DFT-r2SCAN run on Rh2HfSi (space group Fm-3m) finished: cell volume V (Z = 4) = 239.0 Å³, volume per atom = 14.94 Å³
DFT-r2SCAN run on TiS (space group P-6m2) finished: volume of the unit cell (2 atoms) = 29.72 Å³
rev-vdW-DF2 run on ordered WSe0.5Te1.5 (space group P-6m2) finished: volume of the unit cell (12 atoms) = 292.7 Å³
DFT-HSE06 run on Hg4AgAl3 (space group P4/mmm) finished: cell volume (Z = 1) = 162.3 Å³
DFT-HSE06 run on Sr2IrRuFe2Si4 (space group C222) finished: volume of the unit cell (20 atoms) = 355.2 Å³
rev-vdW-DF2 run on BeI2 (space group I41/acd) finished: conventional cell volume = 3133 Å³, number of formula units Z = 32
DFT-PBE run on HfZr3N4 (space group I4/mmm) finished: unit cell volume = 192.3 Å³, number of formula units Z = 2, volume per atom = 12.02 Å³
DFT-r2SCAN run on Cu3Ga2 (space group C2/m) finished: cell volume V = 128.0 Å³, number of atoms in the cell = 10
DFT-PBEsol run on InGaAlSb3 (space group Cc) finished: unit-cell volume (24 atoms) = 734.8 Å³, volume per atom = 30.62 Å³
r²SCAN+rVV10 run on C10H24N2NiO6 (space group C2) (remark: doubtful: two programs disagree under rVV10) finished: unit cell volume (Z = 2) = 730.8 Å³
PET-MAD-S 1.6 (machine-learned potential) run on ordered Sn0.4Ge0.6 (space group Cm) finished: unit cell volume (20 atoms) = 554.9 Å³
DFT-r2SCAN run on CsKO2 (space group P-62m) finished: cell volume = 257.4 Å³, number of formula units Z = 3, volume per atom = 21.45 Å³
r²SCAN+rVV10 run on (NH4)2S2O5 (space group Pnma) finished: conventional cell volume = 619.5 Å³, number of formula units Z = 4, volume per atom = 9.110 Å³
DFT-r2SCAN run on ZrAl7 (space group Fm-3m) finished: volume of the conventional unit cell = 538.7 Å³, number of formula units Z = 4
DFT-r2SCAN run on PdPt3Te8 (space group R-3) finished: cell volume V (hexagonal axes) = 883.7 Å³, number of atoms in the cell = 36
MACE-MPA-0 (machine-learned potential) run on CoTiF6 (space group Fm-3m) finished: volume of the unit cell = 487.6 Å³, number of atoms in the cell = 32
PET-OMAD-S (machine-learned potential) run on NaGaTe2 (space group I4/mcm) finished: unit cell volume = 438.8 Å³, number of atoms in the cell = 16
BEEF-vdW run on Ta2CrFe (space group P4/mmm) finished: volume of the conventional unit cell = 58.34 Å³, number of atoms in the cell = 4
r²SCAN+rVV10 run on FeRhReO6 (space group P-421m) finished: volume of the unit cell (18 atoms) = 188.6 Å³
PBE+D3(BJ) run on Hf3VS8 (space group P2/m) finished: cell volume (Z = 1) = 244.5 Å³
MACE-MPA-0 (machine-learned potential) run on Ru4CuAl5 (space group P4/mmm) finished: volume of the unit cell = 135.4 Å³, number of atoms in the cell = 10, volume per atom = 13.54 Å³
r²SCAN+SOC run on Mg4LiAg2 (space group R-3m) finished: volume of the conventional unit cell (hexagonal axes) = 420.4 Å³, number of atoms in the cell = 21
DFT-r2SCAN run on Fe3Si (space group Fm-3m) finished: unit cell volume = 177.6 Å³, number of formula units Z = 4, volume per atom = 11.10 Å³
MACE-MPA-0 (machine-learned potential) run on Ba2RuNbO6 (space group Fm-3m) finished: unit cell volume (Z = 4) = 554.0 Å³